Computed values

| crystal | symmetry | system | theory | result |
|---|---|---|---|---|
| Na₂GeSeCl₂ | Pmn2₁ | - | DD-r2SCANH with spin-orbit coupling | theoretical band gap 1.3 eV |
| 3R-MoS₂ | - | ultrathin sheet, thickness of 3 layers | HSE06@PBE | theoretical smallest direct gap 2.135 eV |
| LiYSi | P6̄2m | - | r2SCAN | calculated density 3.40 g/cm³; energy relative to the most stable decomposition products -68 meV atom⁻¹; cohesive energy (E_coh) 4.12 eV per atom; density of states at the Fermi energy 0.06 per eV per atom |
| PtZnGe | P42/mmc | - | r2SCAN | calculated density 10.67 g/cm³; cohesive energy (E_coh) 4.09 eV per atom; density of states at the Fermi energy 0.404 per eV per atom |